Formula	Symmetry	Case	Functional	Remark	Result	measured
Ba2 Hf1 Mn1 Se5	Cmc21	-	r²SCAN	-	mean Mn spin moment together with the spin it induces in its surroundings 4.93 Bohr magnetons	-
X2-Sc2SiO5	C2/c	-	HSE	-	high-frequency dielectric constant 3.39; RI 1.84; birefringence magnitude 0.023; R (below Eg) 0.088; electronic polarisability 9.93 Å³ per formula unit	refractive index = 1.86 (monoclinic C2/c, single crystal, greatest principal value)
N1 P2 Zr6	C2/m	-	r²SCAN	-	bulk modulus B 147 GPa	-
Na2 O10 U1 W2	P-1	mobile electrons	r²SCAN with spin–orbit coupling	The electrons are so heavy that they may hop rather than move in bands, which the calculation assumes	largest ratio of power factor to scattering time at 300 K 3.6 ×10¹⁰ W/(m K² s); largest ratio of power factor to scattering time at 600 K 2.3 ×10¹⁰ W/(m K² s)	-
Ba3MgPtO6	R-3c	at 300 K	r²SCAN	-	lattice thermal conductivity (κl) along [100] 4.2 W/(m·K); LTC along the b-axis 4.2 W/(m·K); lattice thermal conductivity along the c axis 6.4 W/(m·K)	-
Bi1 Cd1 Sb1 Zn2	P3m1	m/n superlattice, m = 3, n = 3	LDA	doubtful: it includes the strain energy of another functional's geometry	heat of formation 0.22 eV/atom	-
Ga1 I4 U1	C2/m	-	r²SCAN+rVV10	-	site-resolved magnetic moment (U) 2.83 Bohr magnetons	-
rhombohedral LaAlO3	R-3c	F on O's site next to F on O's site	HSE	-	total magnetic moment in charge state +2 0 Bohr magnetons	-
Ta7Co6 mu phase	-	-	LDA (VWN)	-	density of states N(E) averaged over approximately EF ± 0.4 eV 1.055 states/eV per atom	-
K1 O3 Pt1 Sr1	C2/m	-	r²SCAN	-	closest Pt–O contact distance 1.94 Å; closest Sr–O contact distance 2.45 Å; closest K–O contact distance 2.70 Å	-
RhCu5	C2/m	-	GGA-PBEsol	-	bulk modulus B 185 GPa	-
ZrO2	P42/nmc	-2% biaxial strain in the (100) plane	HSE	-	calculated direct band gap 5.723 eV	ZrO2 (tetragonal, P42/nmc): smallest direct gap = 5.87 eV (film, nanostructure, 5 nm layers in Al2O3 nanolaminate, Al2O3 absorption subtracted, optical transmission and reflection)
AgScSe2	P3m1	-	r²SCANh	-	heat of formation -1.32 eV/atom	-
Al1 La3 Te6	Cmc21	-	HSE	-	high-frequency dielectric constant 7.62; RI 2.76; birefringence magnitude 0.070; R (below Eg) 0.219; electronic polarisability 58.8 Å³ per formula unit	-
Au1 Ba1 Ge3	I4mm	-	MACE-MPA-0 (machine-learned potential)	-	bulk modulus B 61 GPa	-
Cd2 Na14 O9	P-3	terbium atom occupying a sodium lattice site, Wyckoff site 6g, x = 0.04, y = 0.36, z = 0.09, growth conditions minimizing the defect's E_form	r²SCAN with HSE06 band edges	further charges may be stable	midgap formation energy 0.73 eV	-